Simulation summary

Compound  Symmetry  System  Functional  Result
KLa(SO4)2·H2O  P3221  -  hybrid DFT (HSE06)  calculated bandgap energy 7.66 eV
LaTl2BiSe4  P2/m  As substituting for Bi, 1 in 4  DFT (PBEsol)  calculated largest eigenvalue gap in the neighborhood of the Fermi level 0.335 eV; calculated energy gap between occupied and unoccupied states 0.335 eV
PSc2Si  Cmcm, no. 63  -  DFT (r2SCAN)  mean ε2 over 800–2500 nm (interband only, no Drude term) 15
CoO8Rh2Te  Cmmm, no. 65  -  r2SCAN+U  DOS(E_F) 0.050 per eV per atom
Nb3Ag5  P4/nmm  -  DFT (r2SCAN)  mean atomic volume 17.6 A^3/atom
LuOI  P4/nmm  -  hybrid DFT (HSE06)  electronic contribution to the dielectric constant 4.47; refraction index 2.11; double refraction 0.183; reflectance in the transparent region below the gap 0.128; α_e 8.66 Å³ per formula unit
FO3TlU  P21/m, no. 11  -  r2SCAN shifted to the HSE06 gap+SOC  static index of refraction (electronic only) 2.08; electronic contribution to the dielectric constant 4.31; 589 nm refractive index 2.15; zero-frequency electronic birefringence Δn(0) 0.149; birefringence Δn at 589 nm 0.131; V-number 19
CoIn2Pt9  P4/mmm, no. 123  -  DFT (r2SCAN)  DOS(E_F) 0.75 per eV per atom
Sr5InGa5  P-6m2  -  DFT (r2SCAN)  width of the photon-energy range with hyperbolic dispersion 0.00 eV; mean ε2 over 800–2500 nm (interband only, no Drude term) 30
chalcopyrite P2SiZn  -  -  DFT (r2SCAN)  magnetic moment per atom 0.00 μB per atom
Gd3MnGaS7  P63  -  DFT (r2SCAN)  shear modulus of elasticity 36.3 GPa; modulus of elasticity in tension 91.2 GPa; Poisson's coefficient ν 0.26; density 5.36 g/cm³; bulk modulus under hydrostatic loading 62.1 GPa; elastic anisotropy (universal index) 0.17
CsKCoBr4  P21/m  -  r2SCAN+U+rVV10  calculated min. direct gap 3.25 eV
As4SiSnZn2  I-4, no. 82  -  DFT (r2SCAN)  static dielectric constant ε_0 14.1
C2CsCu  P42/mmc, no. 131  -  DFT (r2SCAN)  static dielectric constant ε_0 6.8
MnZn11Zr  C2/m, no. 12  -  DFT (r2SCAN)  elastic constant C46 -3.0 GPa
CoW5  Cmmm, no. 65  -1.5% [100] uniaxial strain  BEEF-vdW  magnetic moment per atom 0.28 μB per atom
In2Mg2Se5  P-3m1, no. 164  -  r2SCAN+rVV10  r2SCAN BTE mean free path Λ_50 at 50% thermal conductivity accumulation at 300 K 31.2 nm; 4-phonon to total scattering rate ratio for heat-carrying modes (phonon BTE, r2SCAN, 300 K) 13.6 %
LaCoSiN  P4/nmm  -  DFT (r2SCAN)  E_form -1.12 eV atom⁻¹
Sc4FeAu  C2/c  -  DFT (r2SCAN)  Sc spin moment magnitude (with SOC) 0.32 μB; Fe spin moment magnitude (with SOC) 1.75 μB
Hf4GaP  P4/mcc  -  DFT (r2SCAN)  spectral reflectance R(λ) at 450 nm 48 %; spectral reflectance R(λ) at 550 nm 50 %; spectral reflectance R(λ) at 633 nm 52 %; spectral reflectance R(λ) at 650 nm 52 %
Cu2HfSe3  C2/m, no. 12  -  DFT (r2SCAN)  high-frequency dielectric constant ε_∞ (r2SCAN) 9.88
Fe3O6Sr2Te  I4/mmm, no. 139  -  hybrid DFT (HSE06)  magnetic moment per atom 0.00 μB per atom
Ag3LaS3  R-3, no. 148  -  DFT (r2SCAN)  highest longitudinal-optic (LO) polar mode frequency 289 1/cm
AgCuCdSnSe4  I-4  Cu vacancy, in the growth that favours it most  r2SCAN+rVV10 with HSE06 band edges  formation energy (charge 0, Fermi level at VBM) 0.64 eV; formation energy (charge -1, Fermi level at VBM) 0.67 eV